First-principles data

Q: What does r2SCAN shifted to the HSE06 gap give for RbTlPbF6 [P312]?
A: The index of refraction at 589 nm for light polarized perpendicular to the c-axis is 1.61 and the refractive index n_c at 589 nm is 1.53.

Task: estimate the HSE06 result for C26H22O10 [P-1, No. 2].
Answer: calculated E_g 3.74 eV

Q: What does r²SCAN give for Sc5Mg4Au [P4/mmm, No. 123]?
A: The real permittivity ε′ at 633 nm is -3.3 and the ε_2 at 633 nm is 17.

Task: estimate the r²SCAN result for La2Ni2Ag [P4/mbm].
Answer: width of the hyperbolic region 0.00 eV and average interband ε₂ between 800 and 2500 nm 43

Q: What does r²SCAN give for Ti3PdN [Cmcm]?
A: The DOS at E_F is 0.69 per eV per atom.

Q: What does r2SCAN+rVV10 give for Cs2NaYI6 [Fm-3m, No. 225]?
A: The first-neighbor distance r(Y–I) is 2.99 Å, the first-neighbor distance r(Na–I) is 3.06 Å and the first-neighbor distance r(Cs–I) is 4.28 Å.

Q: What does r²SCAN give for Ag4Se [I4/m, No. 87]?
A: The interband imaginary permittivity ε″ at 0.5 eV is 25, the interband imaginary permittivity ε″ at 0.75 eV is 28, the interband imaginary permittivity ε″ at 1 eV is 27, the interband imaginary permittivity ε″ at 1.25 eV is 21, the interband imaginary permittivity ε″ at 1.5 eV is 17 and the interband imaginary permittivity ε″ at 2 eV is 14.

Task: estimate the the study of doping limits (r2SCAN+rVV10, against HSE06's band edges) result for Rb4SnGeSi2 [I-4, No. 82].
Answer: Fermi-level limit for hole doping, measured upward from the top of the valence band -0.02 eV and n-type doping limit below the conduction band minimum -0.11 eV